Calculated properties

With r2SCAN + SOC, we obtain for holes in SrLaAuO$_3$ in No. 63 a Seebeck coefficient S at T = 600 K and doping concentration 1e+18 cm⁻³ of 752 uV/K, a Seebeck coefficient S at T = 600 K and doping concentration 1e+19 cm⁻³ of 554 uV/K, a Seebeck coefficient S at T = 600 K and doping concentration 1e+20 cm⁻³ of 356 uV/K and a Seebeck coefficient S at T = 600 K and doping concentration 1e+21 cm⁻³ of 167 uV/K. Calculations on PrTiN$_2$ in No. 59 (double counting: following, bands: r2scan, kelvin: 600, wavelength: 5000) with r2SCAN+DMFT at 600 K with no U on the anions, paramagnetic, from the conductivity under 0.5 eV yield a ħω_p (DMFT, σ(ω) integrated from 0 to 0.5 eV) of 4.11 eV.